cubic AlIrNb6 (Pm-3) by r²SCAN -> total spin moment 0.00 μB per formula unit
MgNa6Cl8 Suzuki phase by r²SCAN+rVV10 -> magnetic moment 0.00 μB per formula unit
triclinic Ge3TeF6 (P1) by r²SCAN+D4 -> net magnetic moment per formula unit 0.00 μB
monoclinic Mn3TlO6 (Cm) by r²SCAN+rVV10 -> magnetic moment 0.00 μB per formula unit
monoclinic Sc5As2Te4 (P2/m) by r²SCAN -> net moment 0.00 μB per formula unit
CrFe4B2Si (I4/mcm) by LDA -> magnetic moment per formula unit 3.52 μB
Heusler AlZrPd2 (Fm-3m) by r²SCAN -> net moment 0.00 μB/formula unit
monoclinic GeTeS (P2_1/c) by r²SCAN+D4 -> net magnetic moment per formula unit 0.00 μB
monoclinic MoY2O6 (P2/c) by r²SCAN -> net moment per formula unit 0.00 μB
LiMg4Zn2AlO8 (I4/mmm) by r²SCAN+rVV10 -> total magnetic moment 0.00 μB/formula unit
kieserite (MgSO4·H2O) by HSE06+D3 -> magnetic moment 0.00 μB per formula unit
tetragonal MnLiC (P4/nmm) by PBEsol (remark: the magnetic order is undecided) -> net magnetic moment per formula unit 0.8 μB
orthorhombic Sn2Sc5Sb2 (Cmce) by r²SCAN -> total spin moment 1.20 μB/formula unit
VPt3 (Pm-3m) by PBEsol -> total spin moment 1.25 μB/formula unit
monoclinic Fe2NaRb2S4 (C2/m) by r²SCAN -> magnetic moment per formula unit 0.00 μB
orthorhombic GaYO2 (Pmmn) by r²SCAN -> total spin moment 0.00 μB/formula unit